lanthanum rhodium arsenide (LaRh4As12) (space group Im-3) by r2SCAN → crystal density 7.55 g cm⁻³, energy relative to competing phases 100 meV/atom, cohesive energy Ec 4.10 eV/atom, DOS(EF) 0.62 per eV per atom